Computed values

With r²SCAN, we obtain for monoclinic Sr$_{2}$AuGe$_{2}$ in C2/m an elastic modulus c$_{11}$ of 76.4 GPa, an elastic modulus c$_{12}$ of 34.8 GPa, an elastic modulus c$_{13}$ of 22.1 GPa, an elastic modulus c$_{22}$ of 100 GPa, an elastic modulus c$_{23}$ of 39.3 GPa and an elastic modulus c$_{33}$ of 83.6 GPa. With r²SCAN, we obtain for monoclinic TiMo$_{4}$Al in C2/m an elastic modulus c$_{46}$ of -20.1 GPa. Calculations on monoclinic BaAl$_{2}$Si$_{2}$O$_{8}$ in P2$_{1}$/c with r²SCAN yield an elastic modulus c$_{46}$ of -2.7 GPa. Calculations on triclinic C$_{2}$H$_{6}$K$_{3}$O$_{8}$P in P-1 with r2SCAN+rVV10 yield an elastic modulus c$_{45}$ of -1.8 GPa, an elastic modulus c$_{46}$ of 0.0 GPa and an elastic modulus c$_{56}$ of 3.1 GPa. Calculations on monoclinic Mg$_{4}$Ni$_{2}$In$_{3}$ in C2/m with r²SCAN yield an elastic modulus c$_{11}$ of 98.7 GPa, an elastic modulus c$_{12}$ of 47.4 GPa, an elastic modulus c$_{13}$ of 35.8 GPa, an elastic modulus c$_{22}$ of 131 GPa, an elastic modulus c$_{23}$ of 55.1 GPa and an elastic modulus c$_{33}$ of 97.3 GPa. With r2SCAN+rVV10, we obtain for triclinic C$_{32}$H$_{36}$N$_{2}$ in P-1 an elastic modulus c$_{44}$ of 3.0 GPa, an elastic modulus c$_{55}$ of 8.6 GPa, an elastic modulus c$_{66}$ of 5.9 GPa, an elastic modulus c$_{14}$ of 2.1 GPa, an elastic modulus c$_{15}$ of 2.6 GPa and an elastic modulus c$_{16}$ of 1.5 GPa. With r²SCAN, we obtain for hexagonal Zr$_{2}$GaN in P6$_{3}$/mmc an elastic modulus c$_{11}$ of 284 GPa, an elastic modulus c$_{12}$ of 90.1 GPa, an elastic modulus c$_{13}$ of 99.3 GPa, an elastic modulus c$_{33}$ of 260 GPa and an elastic modulus c$_{44}$ of 110 GPa. Calculations on layered perovskite KLaTiO$_{4}$ with r²SCAN yield an elastic modulus c$_{11}$ of 202 GPa, an elastic modulus c$_{12}$ of 56.4 GPa, an elastic modulus c$_{13}$ of 73.5 GPa, an elastic modulus c$_{33}$ of 128 GPa, an elastic modulus c$_{44}$ of 35.7 GPa and an elastic modulus c$_{66}$ of 81.6 GPa.